Calculated properties

When BaSi4O9 (P-6c2) is calculated with diffusion Monte Carlo on cohesion (with LDA's fixed nodes, against r²SCAN), the diffusion Monte Carlo correction to the cohesive energy is 0.02 eV per atom.

When monoclinic Mg2BN2Br (C2/c) is calculated with diffusion Monte Carlo on cohesion (with LDA's fixed nodes, against r²SCAN), the diffusion Monte Carlo correction to the cohesive energy is -0.03 eV per atom.

We ran diffusion Monte Carlo on cohesion (with LDA's fixed nodes, against r²SCAN) on spinel Sc2MgSe4 and found that its diffusion Monte Carlo correction to the cohesive energy is -0.09 eV per atom.